| Compound | Space group | Case | Theory | Linear CTE at 300 K (MD, DFT-corrected potential) [ppm/°C] |
|---|---|---|---|---|
| Ba3Al4O9 | C2 | temperature: 1200 | PET-MAD corrected by r2SCAN, by classical dynamics at 300 K | 9.5 |